DFT results

HSE06 run on ordered BaSe0.8S0.2 (#71), V_Se, Wyckoff position 4j (0.5, 0, 0.3) (remark: further charges may be stable) finished: (+2/+1) level relative to the valence band maximum = 1.72 eV, (+2/+1) level's depth below the conduction band minimum = 1.12 eV, (+1/0) level relative to the valence band maximum = 2.78 eV, (+1/0) level's depth below the conduction band minimum = 0.06 eV
HSE06 run on Ag2Ta4O11 (R-3c), Sm on Ag's site (remark: further charges may be stable; 4f levels left out) finished: (+2/+1) level relative to the valence band maximum = 4.13 eV, (+2/+1) level's depth below the conduction band minimum = 0.00 eV, (+1/0) level relative to the valence band maximum = 4.13 eV, (+1/0) level's depth below the conduction band minimum = 0.00 eV
r2SCAN with HSE06 band edges run on double perovskite Ca2ScSbO6, F_O, Wyckoff 4e, x = 0.16, y = 0.03, z = 0.26 finished: (+1/−1) level relative to the valence band maximum = 4.32 eV, (+1/−1) level's depth below the conduction band minimum = 1.46 eV
r2SCAN with HSE06 band edges run on ordered W0.5Mo0.5O3 (#38), H_i finished: (+1/0) level relative to the valence band maximum = 2.72 eV, (+1/0) level's depth below the conduction band minimum = 0.01 eV